First-principles data

Within r²SCAN+rVV10, La3MgO (Cmmm) is found to have a real relative permittivity (n² − k²) at 633 nm of -9.4 and an imaginary relative permittivity (2nk) at 633 nm of 16.
Within r²SCAN, ScMn2Ni9 (P4/mmm) is found to have a real relative permittivity (n² − k²) at 633 nm of 9.3 and an imaginary relative permittivity (2nk) at 633 nm of 30.
Within r²SCAN, BaMg<sub>3</sub>Ni (Pm-3m, No. 221) is found to have a real relative permittivity (n² − k²) at 633 nm of 7.5 and an imaginary relative permittivity (2nk) at 633 nm of 17.
Within r²SCAN, Gd<sub>3</sub>CoNi (C2/m, No. 12) is found to have a real relative permittivity (n² − k²) at 633 nm of -1.1 and an imaginary relative permittivity (2nk) at 633 nm of 18.
Within r²SCAN, Y<sub>2</sub>RhIrGe<sub>2</sub> (Pmc2<sub>1</sub>, No. 26) is found to have a real relative permittivity (n² − k²) at 633 nm of 6.7 and an imaginary relative permittivity (2nk) at 633 nm of 12.
RhGeTe<sub>4</sub> (C2/m, No. 12) was studied in r²SCAN+rVV10, where its real relative permittivity (n² − k²) at 633 nm equals -3.8 and its imaginary relative permittivity (2nk) at 633 nm equals 26.
Within r²SCAN, PaSc<sub>2</sub>Os<sub>3</sub> (P-3m1, No. 164) is found to have a real relative permittivity (n² − k²) at 633 nm of 9.9 and an imaginary relative permittivity (2nk) at 633 nm of 23.
SrLaRh<sub>2</sub>Al<sub>4</sub> (Amm2, No. 38) was studied in r²SCAN, where its real relative permittivity (n² − k²) at 633 nm equals -2.6 and its imaginary relative permittivity (2nk) at 633 nm equals 11.
Within r²SCAN, HfCo2Zn (Fm-3m) is found to have a real relative permittivity (n² − k²) at 633 nm of 1.5 and an imaginary relative permittivity (2nk) at 633 nm of 22.
Within r²SCAN, SrCu6Sn6 (Immm) is found to have a real relative permittivity (n² − k²) at 633 nm of -14 and an imaginary relative permittivity (2nk) at 633 nm of 28.
Cu6In (R-3) was studied in r²SCAN, where its real relative permittivity (n² − k²) at 633 nm equals -12 and its imaginary relative permittivity (2nk) at 633 nm equals 6.1.
Ce<sub>3</sub>In (Pm-3m, No. 221) was studied in r²SCAN, where its real relative permittivity (n² − k²) at 633 nm equals -9.7 and its imaginary relative permittivity (2nk) at 633 nm equals 26.
Ca<sub>3</sub>Ga<sub>2</sub>Si<sub>3</sub> (Cmcm, No. 63) was studied in r²SCAN, where its real relative permittivity (n² − k²) at 633 nm equals 9.2 and its imaginary relative permittivity (2nk) at 633 nm equals 13.
Within r²SCAN, Mg<sub>2</sub>NiCu (Fm-3m, No. 225) is found to have a real relative permittivity (n² − k²) at 633 nm of -4.7 and an imaginary relative permittivity (2nk) at 633 nm of 20.
Within r²SCAN, CaY<sub>2</sub>Sn<sub>2</sub> (P4/mbm, No. 127) is found to have a real relative permittivity (n² − k²) at 633 nm of 6.3 and an imaginary relative permittivity (2nk) at 633 nm of 16.
Au<sub>4</sub>In<sub>3</sub>Sn (Pmm2, No. 25) was studied in r²SCAN, where its real relative permittivity (n² − k²) at 633 nm equals -27 and its imaginary relative permittivity (2nk) at 633 nm equals 24.
Within r²SCAN, HfZrAl (P63/mmc) is found to have a real relative permittivity (n² − k²) at 633 nm of 7.1 and an imaginary relative permittivity (2nk) at 633 nm of 19.
Y<sub>6</sub>Si<sub>2</sub>SbSe<sub>3</sub> (C2/m, No. 12) was studied in r²SCAN+rVV10, where its real relative permittivity (n² − k²) at 633 nm equals 5.5 and its imaginary relative permittivity (2nk) at 633 nm equals 10.
Sc6AlTe2 (P-62m) was studied in r²SCAN, where its real relative permittivity (n² − k²) at 633 nm equals -1.5 and its imaginary relative permittivity (2nk) at 633 nm equals 16.
Within r²SCAN, Pd<sub>8</sub>P (I4/mmm, No. 139) is found to have a real relative permittivity (n² − k²) at 633 nm of -16 and an imaginary relative permittivity (2nk) at 633 nm of 21.
WPd<sub>2</sub>Pt<sub>3</sub> (Cmmm, No. 65) was studied in r²SCAN, where its real relative permittivity (n² − k²) at 633 nm equals 4.8 and its imaginary relative permittivity (2nk) at 633 nm equals 45.
Rh<sub>3</sub>PtGa<sub>2</sub> (P2/m, No. 10) was studied in r²SCAN, where its real relative permittivity (n² − k²) at 633 nm equals -3.9 and its imaginary relative permittivity (2nk) at 633 nm equals 21.
ScZrZn<sub>4</sub> (F-43m, No. 216) was studied in r²SCAN, where its real relative permittivity (n² − k²) at 633 nm equals -8.7 and its imaginary relative permittivity (2nk) at 633 nm equals 15.
Within r²SCAN, Y<sub>2</sub>Pt<sub>4</sub>AuGe<sub>3</sub> (P-4m2, No. 115) is found to have a real relative permittivity (n² − k²) at 633 nm of -3.4 and an imaginary relative permittivity (2nk) at 633 nm of 10.
Within r²SCAN, MgPtAg (C2/m) is found to have a real relative permittivity (n² − k²) at 633 nm of -9.9 and an imaginary relative permittivity (2nk) at 633 nm of 14.
Within r²SCAN, ErAuIn (P-62m, No. 189) is found to have a real relative permittivity (n² − k²) at 633 nm of -0.44 and an imaginary relative permittivity (2nk) at 633 nm of 20.
Y<sub>2</sub>Ni<sub>4</sub>In<sub>3</sub> (Cmce, No. 64) was studied in r²SCAN, where its real relative permittivity (n² − k²) at 633 nm equals -2.8 and its imaginary relative permittivity (2nk) at 633 nm equals 15.
Ti<sub>4</sub>AuSnC<sub>2</sub> (P-6m2, No. 187) was studied in r²SCAN, where its real relative permittivity (n² − k²) at 633 nm equals 6.2 and its imaginary relative permittivity (2nk) at 633 nm equals 20.
Within r²SCAN, SrYGa<sub>2</sub> (P4/mmm, No. 123) is found to have a real relative permittivity (n² − k²) at 633 nm of -2.9 and an imaginary relative permittivity (2nk) at 633 nm of 25.
Y<sub>2</sub>CmN<sub>3</sub> (P-3m1, No. 164) was studied in r²SCAN, where its real relative permittivity (n² − k²) at 633 nm equals 6.7 and its imaginary relative permittivity (2nk) at 633 nm equals 5.4.
Within r²SCAN, HfIr<sub>2</sub>Pt (P4/mmm, No. 123) is found to have a real relative permittivity (n² − k²) at 633 nm of 5.0 and an imaginary relative permittivity (2nk) at 633 nm of 20.
Within r²SCAN, MoRh<sub>6</sub>Pd (P4/mmm, No. 123) is found to have a real relative permittivity (n² − k²) at 633 nm of -25 and an imaginary relative permittivity (2nk) at 633 nm of 41.